First-principles data

Calculations on Ge5Si2C (space group Cmm2) with GFN1-xTB (tight binding) (remark: without LO-TO splitting) yield a highest-frequency Γ mode without LO–TO splitting of 564 1/cm.
Calculations on S4 Sr1 Y3 (space group Cmmm, #65) with DFT-r2SCAN (remark: metallic, and in good metals electrons carry most of the heat) yield a B/G of 1.64, a longitudinal sound velocity vL of 5.90 km s⁻¹, a S-wave velocity VS of 3.42 km s⁻¹, an average sound speed v_avg of 3.79 km s⁻¹, a Debye temperature of 401 K and a κL,min of 0.89 W/mK.
Calculations on a (001)-oriented surface of K2NiF4-type Ba₂ZrO₄ (outermost layer O, subsurface Ba) with DFT-r2SCAN yield a Δz of surface O (positive away from the slab center) of -0.03 angstrom.
Calculations on Mg3Zn (space group Cmcm) with DFT-r2SCAN yield a real permittivity ε′ at 633 nm of -36 and an imaginary permittivity ε″ at 633 nm of 20.
Calculations on Al1 Cu1 Pd1 Zr1 (space group F4̄3m, #216) with DFT-r2SCAN (remark: metallic, and in good metals electrons carry most of the heat) yield a κel at 300 K from the Wiedemann–Franz relation of 17 W/mK, a B/G of 3.85, a longitudinal sound velocity vL of 5.19 km s⁻¹, a S-wave velocity VS of 2.28 km s⁻¹, an average sound speed v_avg of 2.57 km s⁻¹, a Debye temperature of 305 K and a κL,min of 0.86 W/mK.
Calculations on Al15 As8 Bi8 Ir1 (space group C2, #5) with r2SCAN+rVV10 yield a cell volume per atom of 26.6 Å³ per atom.
Calculations on In1 Mg1 Rh2 (space group P4/mmm, #123) with RPA@r2SCAN yield an E_form of -0.53 eV atom⁻¹.
With HSE06+SOC, we obtain for TaRhSi (space group Pnma) an undoped electrical conductivity over relaxation time along the a axis at 300 K of 50 ×10¹⁸ per Ω m s, an undoped electrical conductivity over relaxation time along the a axis at 600 K of 51 ×10¹⁸ per Ω m s, an undoped electrical conductivity over relaxation time along the a axis at 900 K of 54 ×10¹⁸ per Ω m s, a σbb/τ at zero doping and T = 300 K of 81 ×10¹⁸ per Ω m s, a σbb/τ at zero doping and T = 600 K of 86 ×10¹⁸ per Ω m s and a σbb/τ at zero doping and T = 900 K of 91 ×10¹⁸ per Ω m s.
With DFT-r2SCAN, we obtain for Bi1 P1 Rh1 (space group P2₁/c, #14) a P 3p PDOS per atom integrated over occupied states of 3.4 and a centroid of the occupied P 3p PDOS (EF = 0) of -3.97 eV.
With r2SCAN+rVV10 with HSE06 band edges, we obtain for the Fd3̄m Si (100)/P4̄m2 InGaP₂ (100) [zincblende (110)] heterojunction a VBO (film relative to the substrate) of 0.37 eV and a CBO (film relative to the substrate) of -0.29 eV.
Calculations on Sc8MnZn2 (space group C2/m) with DFT-r2SCAN yield a stiffness matrix element C46 of -1.1 GPa.
With r2SCAN+U, we obtain for lanthanum cobaltite (LaCoO₃) (space group R3̄c, #167) a m* of holes parallel to the (001) plane of 2.6 m0 and a c-axis hole effective mass of 1.5 m0.
With r2SCAN with HSE06 band edges, we obtain for Li in an interstitial position (Liᵢ) in post-aragonite barium carbonate (in the growth that favours it most) (remark: further charges may be stable) a defect formation energy at the valence band maximum (q = +1) of -1.72 eV and a defect formation energy at the valence band maximum (q = 0) of 3.02 eV.
With DFT-r2SCAN, we obtain for Al1 In1 O3 (space group Pnma, #62) a mean Bader effective charge QB of In of 1.98 e, a mean Bader effective charge QB of Al of 2.59 e and a mean Bader effective charge QB of O of -1.52 e.
With DFT-r2SCAN, we obtain for Al1 Ga2 Hf2 (space group Fdd2, #43) a ħω_p of 3.59 eV, an rms electron group velocity at EF of 4.24 ×10⁵ m/s, a ρλ of 17.5 ×10⁻¹⁶ Ω m², a min. plasma freq. of 2.91 eV, a largest principal plasma frequency of 4.13 eV and a ρ × λ (best axis) of 14.1 ×10⁻¹⁶ Ω m².
Calculations on BaPbScTiO6 (space group F-43m) with MS-B86bl yield a computed electronic band gap of 0.00 eV.
With PET-OMAD-S (machine-learned potential), we obtain for MgCu2GeTe2Se2 (space group Fmm2) a transverse acoustic velocity vT in polycrystalline form of 1.916 km s⁻¹ and a Debye characteristic temperature from elastic data of 219.2 K.
With DFT-r2SCAN, we obtain for Yb2Ge2O7 (space group Fd-3m) an effective valence band density of states (300 K) of 1.4e+21 cm⁻³, an energy offset ΔE to the next same-spin valence band of 0.00 eV and an energy separation between the spin-up and spin-down valence-band maxima of 0.33 eV.
Calculations on Ca1 O6 Pu1 Y1 (space group P3̄1c, #163) with DFT-r2SCAN yield an absolute value of the spin moment μS at the Pu site (SOC included) of 1.06 μ_B and a total spin moment M_spin with spin–orbit coupling (SOC) of 0.95 μB per formula unit.
With DFT-r2SCAN, we obtain for Nb1 Ru4 Sn3 (space group I4/mmm, #139) a modulus of rigidity of 76.1 GPa, a Young's modulus (Y) of 204 GPa, a Poisson's ratio (μ) of 0.34, a calculated density of 10.9 g/cm^3, a bulk modulus of elasticity of 210 GPa and a universal elastic anisotropy index of 0.10.
With PBEsol with the coupling to phonons, we obtain for ScNi2B2C (space group I4/mmm) a γ of 15.36 mJ/(mol K²).
Calculations on Tutton salt (NH₄)₂Be₂NiF₈·6H₂O with r2SCAN+U+rVV10 yield a mean Bader effective charge QB of N of -1.20 e, a mean Bader effective charge QB of H of 0.59 e, a mean Bader effective charge QB of Be of 1.78 e, a mean Bader effective charge QB of Ni of 1.42 e, a mean Bader effective charge QB of O of -1.25 e and a mean Bader effective charge QB of F of -0.87 e.
With DFT-r2SCAN, we obtain for Al4 C1 N2 O1 (space group I4̄2m, #121) (at 300 K) a κL along a of 89 W/mK, a κL along b of 89 W/mK and a κ_lat (c axis) of 89 W/mK.
Calculations on substitutional Au on the Ni site (Au_Ni) (site 4 of 4) in Fe2 Mn1 Ni3 (space group P4/mmm, #123) (8.33% Au) with DFT-r2SCAN yield a near-Fermi-level density of states (DOS, window half-width ≈ 0.4 eV) of 0.528 states/eV per atom, a spin polarization near EF of -51.03 %, a total spin moment per cell of 45.13 μ_B and a largest single-site spin moment (m_max) of 3.674 μ_B.